{"formula": "4H-Ge", "xc": "GFN1-xTB (tight binding)", "unit cell volume (8 atoms) [Å³]": 195.0}
{"formula": "KSrMnO4", "sg": "P2_12_12_1", "xc": "r2SCAN+U", "unit cell volume [Å³]": 422.8, "number of atoms in the cell": 28, "volume per atom [Å³]": 15.10}
{"formula": "Al3GaP4", "sg": "P-43m", "xc": "CHGNet 0.3.0 (machine-learned potential)", "unit cell volume [Å³]": 167.5, "number of formula units Z": 1, "volume per atom [Å³]": 20.93}
{"formula": "HgZnSeTe", "sg": "R3m", "xc": "DFT-LDA", "volume of the conventional unit cell (hexagonal axes) [Å³]": 326.5, "number of atoms in the cell": 12}
{"formula": "GeTe2", "sg": "P-3m1", "xc": "r2SCAN+rVV10", "unit-cell volume [Å³]": 81.39, "number of formula units Z": 1}
{"formula": "SrTiO2F", "sg": "Pnma", "xc": "r2SCAN meta-GGA", "cell volume [Å³]": 255.8, "number of atoms in the cell": 20}
{"formula": "Mg3FeAl9Si5", "sg": "P-62m", "xc": "r2SCAN meta-GGA", "conventional cell volume [Å³]": 294.5, "number of atoms in the cell": 18}
{"formula": "Na2WO4", "sg": "R-3", "xc": "DFT (PBEsol)", "volume of the conventional unit cell (hexagonal axes) [Å³]": 2330, "number of atoms in the cell": 126}
{"formula": "Ag2CdTiO4", "sg": "P2/c", "xc": "HSE06 hybrid DFT", "volume of the unit cell (16 atoms) [Å³]": 222.9, "volume per atom [Å³]": 13.93}
{"formula": "TiMo2Al", "sg": "F-43m", "xc": "r2SCAN+rVV10", "cell volume V (Z = 4) [Å³]": 246.5}
{"formula": "LaCuPb", "sg": "F-43m", "xc": "r2SCAN meta-GGA", "cell volume [Å³]": 314.8, "number of atoms in the cell": 12}
{"formula": "CdPd2Ag", "sg": "Fm-3m", "xc": "r2SCAN meta-GGA", "unit cell volume [Å³]": 263.5, "number of atoms in the cell": 16, "volume per atom [Å³]": 16.47}
{"formula": "Li3Fe3NbO8", "sg": "R-3m", "xc": "DFT (PBE)", "volume of the unit cell (hexagonal axes, Z = 3) [Å³]": 469.5}
{"formula": "Fe2Co3PtNi2", "sg": "Pmmm", "xc": "DFT (PBEsol)", "cell volume V [Å³]": 90.18, "number of atoms in the cell": 8}
{"formula": "Na2PbMgO4", "sg": "P2/m", "xc": "r2SCAN meta-GGA", "unit cell volume [Å³]": 96.40, "number of formula units Z": 1}
{"formula": "CsAg2Bi", "sg": "Pmmn", "xc": "DFT-LDA", "volume of the unit cell [Å³]": 253.1, "number of formula units Z": 2}